First-principles data

- tetragonal Li4Mg2AlSi (P-4m2, tetragonal): DFT-PBEsol electrical resistivity due to phonon scattering at 300 K along the least resistive direction 11.78 uOhm cm, ρ_max/ρ_min over crystal directions 1.48, ρph(77 K) from Ziman's resistivity formula 1.56 uOhm cm, relative temperature coefficient of the electron-phonon resistivity, d(ln ρ)/dT, at 300 K 0.39 % per K, Drude scattering time τ at 300 K 20.2 fs, unscreened plasma energy ħω_p calculated with the PBEsol functional 4.28 eV
- monoclinic CaPb2TeO6 (P2_1/c, monoclinic): DFT-r2SCAN crystallographic density Dx 7.90 g/cm^3, E_hull (compound itself excluded from the hull) 10 meV/atom, cohesive energy Ec 4.42 eV per atom; vs experiment: CaPb2TeO6 (monoclinic): density = 7.888 g/cm³ (X-ray density)
- monoclinic Na2LiVO4 (Pc, monoclinic): r2SCAN+rVV10 volume per atom 12.8 Å³/atom
- InGaSe2, 2D form, double layer, interlayer rotation 180°, Se at the Ga top site: PBEsol+D3(BJ) (remark: doubtful) VBM depth below vacuum 5.25 eV